yttrium carbide (YC) in C2/m was studied in r2SCAN+rVV10, where its cell volume V equals 155.7 Å³ and its number of atoms in the cell equals 8. scandium hafnium niobium nitride (ScHf₂Nb₂N₄) in R3̄m was studied in r2SCAN, where its unit cell volume (hexagonal axes, 27 atoms) equals 330.5 Å³. Within r2SCAN+rVV10, ThN₂H₂ in Pnma is found to have a cell volume (Z = 4) of 226.8 Å³. Within PET-OMAD-S (machine-learned potential), indium gallium nitride (InGaN₂) in R3m is found to have a volume of the unit cell (hexagonal axes, 12 atoms) of 161.2 Å³.